[r²SCAN] TbPd₅Sb (No. 123): unit cell volume (Z = 1) = 126.3 Å³
[r²SCAN] Ir₂Al₃ (No. 139): volume of the conventional unit cell (Z = 2) = 138.9 Å³, volume per atom = 13.89 Å³
[MACE-MPA-0 (machine-learned potential)] Ba₂MnCoO₆ (No. 123): unit-cell volume (10 atoms) = 131.2 Å³, volume per atom = 13.12 Å³
[r²SCAN] PdInSn (No. 131): unit cell volume (Z = 2) = 133.1 Å³
[rVV10] Sn₂BiTaO₆ (No. 25): cell volume V = 169.9 Å³, number of formula units Z = 1
[MACE-MPA-0 (machine-learned potential)] Li₂SiWO₆ (No. 146): volume of the conventional unit cell (hexagonal axes, 30 atoms) = 311.5 Å³
[PET-OMAD-S+D3(BJ) (machine-learned potential)] demicheleite-(I) (BiSI): unit cell volume (Z = 4) = 327.0 Å³
[r²SCAN] Pd₉GaSn₂ (No. 123): conventional cell volume = 186.8 Å³, number of formula units Z = 1
[PET-MAD-S 1.6 (machine-learned potential)] K₃AuGe₄ (No. 59): volume of the unit cell = 486.1 Å³, number of atoms in the cell = 16
[r²SCAN] w-BAs: unit-cell volume = 54.78 Å³, number of atoms in the cell = 4, volume per atom = 13.70 Å³
[MACE-MPA-0 (machine-learned potential)] MgCdAlGa₃O₈ (No. 160): conventional cell volume (hexagonal axes, 42 atoms) = 465.5 Å³, volume per atom = 11.08 Å³
[WC] wurtzite HgSe (No. 186): conventional cell volume (Z = 2) = 117.7 Å³
[PBEsol] ordered Ga₀.₂Al₀.₈As (No. 44): volume of the conventional unit cell (20 atoms) = 459.6 Å³
[r²SCAN] Zn₃BeO₄ (No. 121): unit cell volume (Z = 2) = 165.0 Å³
[PBE] ordered AlAs₀.₅P₀.₅ (No. 115): volume of the unit cell (4 atoms) = 88.63 Å³
[r²SCAN+rVV10] AgSnBr₃ (No. 8): volume of the unit cell (10 atoms) = 301.3 Å³